DFT results

When Hg2S2SeZn (P3m1) is calculated with PW91, the unit cell volume is 154.6 Å³ and the number of formula units Z is 1.

When Ga6LaPd (P4/mmm) is calculated with r²SCAN+rVV10, the unit cell volume is 149.8 Å³ and the number of formula units Z is 1.

When HfS2Se2Ti (Pm) is calculated with PBE+D3(BJ), the unit cell volume is 126.7 Å³, the number of atoms in the cell is 6 and the volume per atom is 21.11 Å³.

When double perovskite AgAsCl6Cs2 is calculated with PET-MAD-S 1.6 (machine-learned potential), the unit cell volume (Z = 4) is 1137 Å³.